Crystal	Symmetry	Functional	Result
Cd4 Hg1 Se4 Te1	#8	DFT (PBEsol)	volume of the conventional unit cell 590.1 Å³; number of formula units Z 2
Ge1 Li2 Pb1 S4	#121	r2SCAN meta-GGA	unit cell volume (Z = 2) 335.4 Å³
Br1 Fe1 Y1	#164	r2SCAN+rVV10	volume of the unit cell (6 atoms) 141.4 Å³
alpha-lithium metaborate	-	r2SCAN meta-GGA	volume of the unit cell 147.4 Å³; number of atoms in the cell 16
F1 In1 Te1	#2	rev-vdW-DF2	unit cell volume (Z = 2) 151.5 Å³
FeB-type HfSi	Pnma	r2SCAN meta-GGA	cell volume 135.1 Å³; number of atoms in the cell 8; volume per atom 16.89 Å³
Cs1 Ta1 Te3	#20	r2SCAN+rVV10	volume of the conventional unit cell (20 atoms) 711.0 Å³
Pt1 Si2 Zr2	#71	r2SCAN meta-GGA	unit cell volume 169.2 Å³; number of atoms in the cell 10
Ge1 Si5	#156	DFT (PBE)	cell volume V 250.9 Å³; number of atoms in the cell 12; volume per atom 20.90 Å³
Sr2GeS4	P21/m	r2SCAN meta-GGA	unit cell volume (Z = 2) 355.3 Å³; volume per atom 25.38 Å³
Os1 Ta1	#15	r2SCAN meta-GGA	unit cell volume 128.9 Å³; number of atoms in the cell 8; volume per atom 16.11 Å³
Al3 In2 P2 Sb3	#44	DFT (PBEsol)	unit cell volume 546.2 Å³; number of atoms in the cell 20; volume per atom 27.31 Å³
Ag2 Ba1 Hf1 S4	#23	r2SCAN meta-GGA	volume of the conventional unit cell (16 atoms) 404.3 Å³
Cd1 Pb2 S3	#44	DFT (PBEsol)	cell volume 291.5 Å³; number of atoms in the cell 12; volume per atom 24.29 Å³
Ru2Al3	I4/mmm	DFT (PBEsol)	volume of the unit cell 134.6 Å³; number of formula units Z 2
LiNbO3-type zinc metagermanate	#161	DFT (PBEsol)	unit cell volume (hexagonal axes) 287.4 Å³; number of atoms in the cell 30
Hf5 Pd16 Sc1 Si7	#107	DFT-LDA	cell volume (Z = 2) 854.9 Å³
β-sodium disulfide	#194	vdW-DF2	cell volume 184.0 Å³; number of atoms in the cell 8; volume per atom 23.00 Å³
Ga1 In1 O3	#160	MACE-MPA-0 (machine-learned potential)	cell volume V (hexagonal axes, 15 atoms) 184.8 Å³
Ge1 Si1	#160	rMS-RPBEl	volume of the unit cell (hexagonal axes) 517.8 Å³; number of formula units Z 12
Hf1 Ir2 Sc2	#164	SCAN	cell volume 96.41 Å³; number of formula units Z 1
Pb1 S2 Sn1	#12	PET-OMat-S (machine-learned potential)	unit cell volume (24 atoms) 624.7 Å³; volume per atom 26.03 Å³
C1 Mo2 Si1	#194	HSE12	unit-cell volume (Z = 2) 100.3 Å³
Ga2 Li2 S1 Se3	#5	r2SCAN meta-GGA	unit-cell volume 359.2 Å³; number of formula units Z 2; volume per atom 22.45 Å³
Ag1 Ca1 Sn3	#107	PET-OMat-S (machine-learned potential)	unit cell volume 281.1 Å³; number of formula units Z 2
C2 Cd1 O6 Zn1	#148	r2SCAN meta-GGA	unit cell volume (hexagonal axes) 310.8 Å³; number of formula units Z 3
SnSSe	P3m1	MACE-MPA-0+D3(BJ) (machine-learned potential)	unit cell volume (Z = 3) 216.2 Å³
Sr2CoTeO6	I4/m	DFT (PBEsol)	unit cell volume (Z = 2) 247.1 Å³; volume per atom 12.35 Å³
Hf1 N2 Ti1	#59	PET-MAD-S 1.6 (machine-learned potential)	cell volume 84.10 Å³; number of formula units Z 2
Fe2RuCd3	P4/mmm	HSE06 hybrid DFT	unit cell volume (6 atoms) 101.8 Å³; volume per atom 16.97 Å³
Al3 As4 B1	#8	GFN1-xTB (tight binding)	unit cell volume (16 atoms) 309.3 Å³
B1 Ni2 Pd1	#63	r2SCAN meta-GGA	volume of the conventional unit cell 164.2 Å³; number of formula units Z 4